First-principles data

silver copper fluoride (AgCu3F7) (#2) by r2SCAN => maximum phonon wavenumber 527 1/cm, highest LO phonon frequency at Γ 527 1/cm, first moment of the normalized phonon density of states 241 1/cm, Debye temperature from the first moment of the phonon density of states 463 K, largest gap in the vibrational density of states (VDOS) 6 1/cm, vibrational zero-point energy 44.9 meV per atom
K2AuAsS4 (#11) by r²SCAN+rVV10 => maximum phonon wavenumber 469 1/cm, highest LO phonon frequency at Γ 469 1/cm, first moment of the normalized phonon density of states 178 1/cm, Debye temperature from the first moment of the phonon density of states 341 K, largest gap in the vibrational density of states (VDOS) 104 1/cm, vibrational zero-point energy 33.0 meV per atom
ordered Mg0.25Hg0.25Zn0.5Se (#121) by r²SCAN+rVV10 => maximum phonon wavenumber 329 1/cm, highest LO phonon frequency at Γ 329 1/cm, first moment of the normalized phonon density of states 151 1/cm, Debye temperature from the first moment of the phonon density of states 290 K, largest gap in the vibrational density of states (VDOS) 54 1/cm, vibrational zero-point energy 28.1 meV per atom
Ba3Bi2Te2S4 (#166) by r²SCAN+rVV10 => maximum phonon wavenumber 266 1/cm, highest LO phonon frequency at Γ 266 1/cm, first moment of the normalized phonon density of states 118 1/cm, Debye temperature from the first moment of the phonon density of states 226 K, largest gap in the vibrational density of states (VDOS) 0 1/cm, vibrational zero-point energy 21.9 meV per atom
Sr-åkermanite (Sr2MgSi2O7) (P-421m) by r2SCAN => maximum phonon wavenumber 1076 1/cm, highest LO phonon frequency at Γ 1076 1/cm, first moment of the normalized phonon density of states 431 1/cm, Debye temperature from the first moment of the phonon density of states 827 K, largest gap in the vibrational density of states (VDOS) 172 1/cm, vibrational zero-point energy 80.1 meV per atom
silver bismuth oxide (AgBiO2) (#11) by r²SCAN+rVV10 => maximum phonon wavenumber 627 1/cm, highest LO phonon frequency at Γ 627 1/cm, first moment of the normalized phonon density of states 243 1/cm, Debye temperature from the first moment of the phonon density of states 465 K, largest gap in the vibrational density of states (VDOS) 62 1/cm, vibrational zero-point energy 45.1 meV per atom
ordered Mg0.75Zn0.25O (#123) by r2SCAN => maximum phonon wavenumber 694 1/cm, highest LO phonon frequency at Γ 694 1/cm, first moment of the normalized phonon density of states 367 1/cm, Debye temperature from the first moment of the phonon density of states 704 K, largest gap in the vibrational density of states (VDOS) 0 1/cm, vibrational zero-point energy 68.2 meV per atom
yttrium vanadium oxide (Y2V2O7) (#2) by r²SCAN+U => maximum phonon wavenumber 873 1/cm, highest LO phonon frequency at Γ 871 1/cm, first moment of the normalized phonon density of states 362 1/cm, Debye temperature from the first moment of the phonon density of states 695 K, largest gap in the vibrational density of states (VDOS) 0 1/cm, vibrational zero-point energy 67.3 meV per atom